DFT results

Q: What does r²SCAN+U give for tetragonal CaMnO2 [No. 123]?
A: The average QTAIM charge of Ca is 1.52 e, the average QTAIM charge of Mn is 1.45 e and the average QTAIM charge of O is -1.48 e.

Q: What does r²SCAN+U give for rhombohedral CaMnIn4O8 [No. 160]?
A: The average QTAIM charge of Ca is 1.57 e, the average QTAIM charge of Mn is 1.53 e, the average QTAIM charge of In is 1.91 e and the average QTAIM charge of O is -1.34 e.

Q: What does r²SCAN give for orthorhombic CaIrSi2 [No. 63]?
A: The average QTAIM charge of Ca is 1.39 e, the average QTAIM charge of Ir is -2.28 e and the average QTAIM charge of Si is 0.45 e.

Task: estimate the r²SCAN+rVV10 result for triclinic C24H16Br4Cu2FeN8 [No. 2].
Answer: average QTAIM charge of Cu 0.66 e, average QTAIM charge of Fe 1.41 e, average QTAIM charge of C 0.29 e, average QTAIM charge of N -1.37 e, average QTAIM charge of H 0.10 e and average QTAIM charge of Br -0.06 e

Q: What does r²SCAN+rVV10 give for rhombohedral RbK2Au3Sb2 [No. 166]?
A: The average QTAIM charge of Rb is 0.77 e, the average QTAIM charge of K is 0.77 e, the average QTAIM charge of Au is -0.51 e and the average QTAIM charge of Sb is -0.39 e.

Task: estimate the r²SCAN result for tetragonal GdCuOS [No. 129].
Answer: average QTAIM charge of Gd 2.07 e, average QTAIM charge of Cu 0.43 e, average QTAIM charge of O -1.34 e and average QTAIM charge of S -1.15 e

Task: estimate the r²SCAN result for triclinic Ca4RuN4 [No. 2].
Answer: average QTAIM charge of Ca 1.40 e, average QTAIM charge of Ru 0.88 e and average QTAIM charge of N -1.62 e

Q: What does r²SCAN give for tetragonal NbFePd6 [No. 123]?
A: The average QTAIM charge of Nb is 1.54 e, the average QTAIM charge of Fe is 0.79 e and the average QTAIM charge of Pd is -0.39 e.

Task: estimate the r²SCAN result for CuHg2AlS4 [I-4].
Answer: average QTAIM charge of Cu 0.55 e, average QTAIM charge of Hg 0.59 e, average QTAIM charge of Al 2.33 e and average QTAIM charge of S -1.02 e

Q: What does r²SCAN give for hexagonal La2PtCuGe2 [No. 187]?
A: The average QTAIM charge of La is 1.62 e, the average QTAIM charge of Pt is -1.30 e, the average QTAIM charge of Cu is -0.42 e and the average QTAIM charge of Ge is -0.76 e.

Q: What does r²SCAN give for monoclinic La3Zn4In7 [No. 12]?
A: The average QTAIM charge of La is 1.38 e, the average QTAIM charge of Zn is -0.40 e and the average QTAIM charge of In is -0.36 e.